DFT results

Within r2SCAN+U, Zn2MnSbO6 in P1, No. 1 (300 K) is found to have a force from third-order IFCs as % of that from second-order IFCs at classical thermal displacements of 15, a % of heat-carrying phonon scattering from 4ph processes of 9 and a percentage contribution of tunneling to thermal conductivity of 7. Within r2SCAN+rVV10, CdSb2 in I4_122, No. 98 is found to have a 4d orbital population per Cd atom (occupied states) of 10, a DOS-weighted average of E − E_VBM over occupied Cd 4d states of -8.67 eV, a 5s orbital population per Sb atom (occupied states) of 1.8, a DOS-weighted average of E − E_VBM over occupied Sb 5s states of -8.83 eV, a 5p orbital population per Sb atom (occupied states) of 3.7 and a DOS-weighted average of E − E_VBM over occupied Sb 5p states of -2.29 eV. Within mBEEF, TaTiSi in P4/nmm, No. 129 is found to have a formation energy of -0.5 eV atom⁻¹. Within DFT-r2SCAN, the (10-10) surface of Pt3In2 in P63/mmc (ending in Pt2In3 over 4 Pt) is found to have an E_vac − E_F of 4.4 eV. InF3(10-14) (R-3c) with a Nb3Pt(100) (Pm-3n) overlayer was studied in r2SCAN+rVV10, where its minimum interfacial distance equals 2.08 angstrom and its interface dipole (ID) equals -2.33 eV. Within r2SCAN with HSE06 band edges, a chlorine interstitial defect in anatase TiO2 (defect formation energy minimized over growth conditions) (remark: further charges may be stable) is found to have a defect formation energy at the valence band maximum (q = +3) of -0.40 eV, a defect formation energy at the valence band maximum (q = +2) of 1.82 eV, a defect formation energy at the valence band maximum (q = +1) of 3.00 eV, a defect formation energy at the valence band maximum (q = 0) of 5.33 eV and a defect formation energy at the valence band maximum (q = -1) of 7.43 eV. Within PET-OMat-S (machine-learned potential), BaSn2S3 in C2/c is found to have a wavenumber of the lowest-lying optical phonon at the Brillouin zone centre (negative if imaginary) of 28.75 1/cm, a mean κ_lat (T = 300 K) of 0.768 W/m-K and an average lattice thermal conductivity of the isotopically pure crystal at room temperature of 0.772 W/m-K. Within DFT-r2SCAN, CaAu2Ga2 in I4/mmm, No. 139 is found to have a calculated band gap E_g of 0.0 eV. Within the RPA on formation and cohesion (on r2SCAN's orbitals), P2-NaCoO2 in P63/mmc (remark: from ferromagnetic hcp Co) is found to have an ACFDT-RPA formation energy of -1.531 eV atom⁻¹. AlAm3O6 in Cmc21 was studied in DFT-r2SCAN, where its d_NN(Al–O) equals 1.76 angstrom and its d_NN(Am–O) equals 2.26 angstrom. Na4GeO4 in P-1, No. 2 was studied in DFT-r2SCAN, where its single-crystal elastic constant C24 equals 9.0 GPa, its single-crystal elastic constant C25 equals -0.3 GPa, its single-crystal elastic constant C26 equals 2.6 GPa, its single-crystal elastic constant C34 equals 5.2 GPa, its single-crystal elastic constant C35 equals -7.6 GPa and its single-crystal elastic constant C36 equals 0.7 GPa. Within r2SCAN+rVV10, ZrSiO4(100) (I4_1/amd) with a MnTe(10-10) (P6_3/mmc) overlayer is found to have an interface separation energy of 0.318 J m⁻², a minimum interfacial distance of 2.09 angstrom and an interface dipole (ID) of 0.588 eV. TiRh6Ir in Fm-3m, No. 225 was studied in DFT-r2SCAN, where its unscreened Drude ħω_p equals 7.32 eV, its lowest plasmon frequency equals 9.33 eV, its localised surface plasmon Q factor (−ε_1/ε_2) for 633 nm light equals 0.79, its solar absorptance of an opaque sample equals 23 %, its T_lum (film thickness 10 nm) equals 11 % and its avg. Im ε_inter for λ from 800 to 2500 nm equals 76. CsRbLiInH6 in P3m1, No. 156 was studied in DD-r2SCANH, where its calculated band gap E_g equals 3.9 eV. Within DFT-HSE06, a random alloy of Mg0.9Zn0.1SiAs2 in I-42d is found to have a bandgap calculated with spin–orbit coupling (SOC) of 1.78 eV and a calculated bowing constant of the band gap of -0.09 eV. SrMgS2O8 in P-3m1, No. 164 was studied in MACE-MPA-0 (machine-learned potential), where its wavenumber of the lowest-lying optical phonon at the Brillouin zone centre (negative if imaginary) equals -69.85 1/cm.